Crystal & Space group & Case & Method & Remark & Cleavage energy Ecl [J/m2] \\
\hline
HPbOI & No. 12 & 2D sheet, 1 monolayer & r²SCAN+rVV10 & - & 0.46 \\
MnGeCl4 & No. 12 & 2D sheet, 1 monolayer & LDA & - & 0.22 \\
platinum(IV) selenide & No. 166 & 2D sheet, 3 monolayers & HSE06+D3 & - & 0.31 \\
Pd3V2S8 & No. 164 & 2D sheet, 2 monolayers & r²SCAN+D3(BJ)-ATM & - & 0.41 \\
scandium sesquiselenide & No. 164 & 2D sheet, 1 monolayer & HSE06+D3 & - & 0.21 \\
ordered YOBr0.5I0.5 & No. 99 & 2D sheet, 2 monolayers & HSE06+D3 & - & 0.19 \\
silicon monotelluride & No. 36 & 2D sheet, 1 monolayer & r²SCAN+D4 & - & 0.25 \\
ditin trisulfide & No. 11 & 2D sheet, 2 monolayers & rVV10 & - & 0.46 \\
Hf2VSe3Te3 & No. 8 & 2D sheet, 1 monolayer & r²SCAN+D3(BJ) & - & 0.35 \\
ScBiTe3 & R3m & sheet, 1 layer & rVV10 & - & 0.46 \\
AsSeCl & No. 186 & 2D sheet, 3 monolayers & rVV10 & - & 0.53 \\
SiBiTe3 & No. 162 & 2D sheet, 2 monolayers & rVV10 & - & 0.36 \\
Cu2SnBr6 & No. 148 & 2D sheet, 1 monolayer & r²SCAN+D3(BJ) & - & 0.25 \\
AuInTe2 & No. 49 & 2D sheet, 4 monolayers & rVV10 & - & 0.41 \\
InSb3S2Te4 & P1 & sheet, 2 layers & rVV10 & - & 0.40 \\
tellurium disulfide & No. 5 & 2D sheet, 1 monolayer & r²SCAN+D3(BJ) & - & 0.28 \\
1T-tantalum disulphide & - & 2D sheet, 1 monolayer & rev-vdW-DF2 & - & 0.42 \\
CaC12 & No. 191 & 2D sheet, 1 monolayer & vdW-DF-C09 & - & 0.76 \\
InGa3TeSe3 & Cm & sheet, 1 layer & r²SCAN+D3(BJ) & - & 0.24 \\
CoPtSe4 & P2/m & sheet, 2 layers & rVV10 & - & 0.81 \\
ZrSnS2Se2 & No. 31 & 2D sheet, 1 monolayer & PET-OMat-S+D3(BJ) (machine-learned potential) & doubtful & 0.34 \\
MoReS3Se & Cm & sheet, 2 layers & r²SCAN+D3(BJ) & - & 0.49 \\
MnNi2S6 & No. 12 & 2D sheet, 1 monolayer & rVV10 & - & 0.42 \\
NbTi2SnS8 & No. 5 & 2D sheet, 3 monolayers & rVV10 & - & 0.39 \\